Computed values

| formula | space group | functional | result |
|---|---|---|---|
| YScZn | Pnma | DFT-r2SCAN | interband ε2 (3 eV) 13; interband ε2 (5 eV) 5.3 |
| Sc$_5$Ru$_6$Al | Immm | DFT-r2SCAN | interband ε2 (0.5 eV) 156; interband ε2 (0.75 eV) 61; interband ε2 (1 eV) 26; interband ε2 (1.25 eV) 13; interband ε2 (1.5 eV) 8.5; interband ε2 (2 eV) 6.2 |
| Hf$_3$ZrN$_4$ | P6$_3$/mmc | DFT-r2SCAN | interband ε2 (3 eV) 3.1; interband ε2 (5 eV) 4.1 |
| PdPt$_7$Bi$_2$As$_2$ | I4/mmm | DFT-r2SCAN | interband ε2 (3 eV) 13; interband ε2 (5 eV) 5.7 |
| AuNb$_2$S$_6$ | C2/m | r²SCAN+rVV10 | interband ε2 (0.5 eV) 17; interband ε2 (0.75 eV) 12; interband ε2 (1 eV) 8.0; interband ε2 (1.25 eV) 7.3; interband ε2 (1.5 eV) 5.4; interband ε2 (2 eV) 5.7 |
| PdSi$_2$ | Cmce | DFT-r2SCAN | interband ε2 (3 eV) 22; interband ε2 (5 eV) 9.8 |
| MgRu2Si2 | P4/mbm | DFT-r2SCAN | interband ε2 (0.5 eV) 55; interband ε2 (0.75 eV) 25; interband ε2 (1 eV) 29; interband ε2 (1.25 eV) 19; interband ε2 (1.5 eV) 17; interband ε2 (2 eV) 13 |
| Sc$_2$Ir$_2$GaAl$_3$ | Cm | DFT-r2SCAN | interband ε2 (3 eV) 13; interband ε2 (5 eV) 7.8 |
| YMg$_2$In | F-43m | DFT-r2SCAN | interband ε2 (3 eV) 15; interband ε2 (5 eV) 3.8 |
| Ta$_4$MoMn | P4/mmm | DFT-r2SCAN | interband ε2 (3 eV) 22; interband ε2 (5 eV) 14 |
| Mg$_3$Rh$_2$IrIn$_3$ | P-62m | DFT-r2SCAN | interband ε2 (0.5 eV) 65; interband ε2 (0.75 eV) 30; interband ε2 (1 eV) 28; interband ε2 (1.25 eV) 21; interband ε2 (1.5 eV) 13; interband ε2 (2 eV) 13 |
| HfIrCu | Cmcm | DFT-r2SCAN | interband ε2 (0.5 eV) 95; interband ε2 (0.75 eV) 48; interband ε2 (1 eV) 32; interband ε2 (1.25 eV) 20; interband ε2 (1.5 eV) 21; interband ε2 (2 eV) 19 |